{"compound": "Rb4TlSbCl12", "space_group": "#123", "method": "r2SCAN+rVV10", "antimony electric field gradient (V_zz) [×10²¹ V/m²]": -0.89, "η of the EFG at Sb": 0.00, "unsigned quadrupole coupling constant (QCC) of Sb [MHz]": 11.7, "highest NQR transition frequency for Sb [MHz]": 3.50}
{"compound": "Fm-3m HfB12(100) on P4/nmm Ba2OTe(001)", "method": "r2SCAN+rVV10", "remark": "this method failed a lab check: work of separation", "ideal work of separation [J/m^2]": 1.18}